DFT results

Formula	Space group	Functional	Calculated band gap [eV]
Cs<sub>3</sub>Ga<sub>3</sub>O<sub>16</sub>V<sub>4</sub>	P-1	r2SCAN	3.2
CrO<sub>33</sub>Ta<sub>12</sub>	C2	HSE06	3.0